Calculated properties

crystal, space group, theory, result
Cs3Cu2Cl3IBr, I-4m2, GGA-PBEsol, cell volume 660.7 Å³; number of atoms in the cell 20; volume per atom 33.04 Å³
KGaSi7Te12, P1, HSE06, unit-cell volume 970.4 Å³; number of atoms in the cell 21; volume per atom 46.21 Å³
CuCrTe2, R-3m, GGA-PBEsol, volume of the unit cell (hexagonal axes) 312.7 Å³; number of formula units Z 3
CoPt5, Cmmm, MACE-MPA-0 (machine-learned potential), volume of the unit cell (Z = 2) 180.4 Å³; volume per atom 15.03 Å³
Ta4CrW3N4, I4mm, GGA-PBEsol, volume of the unit cell (Z = 2) 286.1 Å³
Ca2ZnO3, Pnma, r²SCAN, conventional cell volume 300.5 Å³; number of formula units Z 4; volume per atom 12.52 Å³
Mg3TaPd12, P4/mmm, r²SCAN, volume of the unit cell 243.4 Å³; number of formula units Z 1
Si2CGe, Cm, PET-OMAD-S (machine-learned potential), unit cell volume 236.9 Å³; number of atoms in the cell 16
HInS2, R3m, PBEsol+D3(BJ), cell volume (hexagonal axes) 233.1 Å³; number of atoms in the cell 12; volume per atom 19.43 Å³
NdPtGe, Pnma, GGA-PBE, volume of the conventional unit cell (Z = 4) 252.8 Å³; volume per atom 21.07 Å³
stannite Cu2ZnGeS4, I-42m, GGA-PBEsol, unit cell volume (16 atoms) 291.2 Å³; volume per atom 18.20 Å³
IrRh2Al3, Cmmm, r²SCAN, unit-cell volume (12 atoms) 159.3 Å³
Mg4PtPdGe2, P-6m2, BEEF-vdW, unit cell volume (Z = 1) 147.5 Å³; volume per atom 18.44 Å³
Fe5Sn, P-3m1, PET-OMat-S (machine-learned potential), unit cell volume (Z = 1) 78.15 Å³
TlNiPuS3, Cmcm, r²SCAN, unit cell volume (24 atoms) 568.1 Å³; volume per atom 23.67 Å³
VOF, Pnma, r2SCAN+U, unit cell volume (Z = 4) 143.6 Å³
K2BaMgI6, Cmc21, r²SCAN, unit cell volume 1868 Å³; number of formula units Z 4; volume per atom 46.69 Å³
Ni6GaSi, P4/mmm, r²SCAN, conventional cell volume (8 atoms) 85.92 Å³
Zr3TiN, Pm-3m, GGA-PBEsol, unit cell volume 88.18 Å³; number of atoms in the cell 5
AlTa2W8, C2/m, GGA-PBEsol, volume of the unit cell (22 atoms) 350.1 Å³
Mg5CdS6, C2/m, HSE06, cell volume (Z = 2) 432.7 Å³
Mg4Rh2SnGe, P-6m2, GGA-PBEsol, cell volume V 144.8 Å³; number of atoms in the cell 8; volume per atom 18.10 Å³
4H-Ge, -, PET-MAD-S 1.6 (machine-learned potential), unit-cell volume (8 atoms) 184.1 Å³; volume per atom 23.02 Å³
chalcopyrite CdSnAs2, -, HISS, conventional cell volume (Z = 4) 445.1 Å³